DFT results

[r²SCAN shifted to the HSE06 gap] Rb2TlHoF6 (I4/m): refractive index at long wavelengths = 1.54, electronic permittivity = 2.38, refractive index at 589 nm = 1.56, birefringence at long wavelengths = 0.006, birefringence at 589 nm = 0.006, Abbe number = 46
[r²SCAN shifted to the HSE06 gap] LaGdO2Te (I4mm): refractive index at long wavelengths = 2.51, electronic permittivity = 6.31, refractive index at 589 nm = 2.71, birefringence at long wavelengths = 0.179, birefringence at 589 nm = 0.280, onset of direct absorption at 1 per μm = 2.61 eV
[r²SCAN+rVV10 shifted to the HSE06 gap] bismuth selenobromide (P63mc): refractive index at long wavelengths = 2.91, electronic permittivity = 8.47, refractive index at 589 nm = 3.35, birefringence at long wavelengths = 0.213, birefringence at 589 nm = 0.352, onset of direct absorption at 1 per μm = 1.95 eV
[r²SCAN shifted to the HSE06 gap] BaF4 (R-3m): refractive index at long wavelengths = 2.16, electronic permittivity = 4.67, birefringence at long wavelengths = 1.587, birefringence at 589 nm = 2.261, onset of direct absorption at 1 per μm = 3.13 eV
[r²SCAN shifted to the HSE06 gap] RbKFe4S6 (Amm2): refractive index at long wavelengths = 2.41, electronic permittivity = 5.80, refractive index at 589 nm = 2.74, birefringence at long wavelengths = 0.432, birefringence at 589 nm = 0.620, onset of direct absorption at 1 per μm = 2.50 eV
[r²SCAN+rVV10 shifted to the HSE06 gap] strontium disulfide (C2/c): refractive index at long wavelengths = 2.23, electronic permittivity = 4.97, refractive index at 589 nm = 2.35, birefringence at long wavelengths = 0.510, birefringence at 589 nm = 0.638, onset of direct absorption at 1 per μm = 3.02 eV
[r²SCAN shifted to the HSE06 gap] YbAcON (Pca21): refractive index at long wavelengths = 3.09, electronic permittivity = 9.56, refractive index at 589 nm = 2.19, birefringence at long wavelengths = 0.152, birefringence at 589 nm = 0.262, onset of direct absorption at 1 per μm = 0.87 eV
[r²SCAN+rVV10 shifted to the HSE06 gap] BiPaS4 (C2/m): refractive index at long wavelengths = 2.73, electronic permittivity = 7.44, refractive index at 589 nm = 2.97, birefringence at long wavelengths = 0.510, birefringence at 589 nm = 0.664, onset of direct absorption at 1 per μm = 2.87 eV
[r²SCAN shifted to the HSE06 gap] KNa2O(OH) (I4mm): refractive index at long wavelengths = 1.61, electronic permittivity = 2.58, refractive index at 589 nm = 1.64, birefringence at long wavelengths = 0.048, birefringence at 589 nm = 0.052, Abbe number = 26
[r²SCAN+rVV10 shifted to the HSE06 gap] FrGeCl3 (R3m): refractive index at long wavelengths = 2.00, electronic permittivity = 3.99, refractive index at 589 nm = 2.12, birefringence at long wavelengths = 0.041, birefringence at 589 nm = 0.054, onset of direct absorption at 1 per μm = 2.64 eV
[r²SCAN shifted to the HSE06 gap] Tl2Zn3RuF12 (R-3m): refractive index at long wavelengths = 1.63, electronic permittivity = 2.66, refractive index at 589 nm = 1.66, birefringence at long wavelengths = 0.012, birefringence at 589 nm = 0.018, onset of direct absorption at 1 per μm = 2.60 eV
[r²SCAN shifted to the HSE06 gap] calcium tellurate (Pbcn): refractive index at long wavelengths = 1.80, electronic permittivity = 3.25, refractive index at 589 nm = 1.83, birefringence at long wavelengths = 0.056, birefringence at 589 nm = 0.061, Abbe number = 41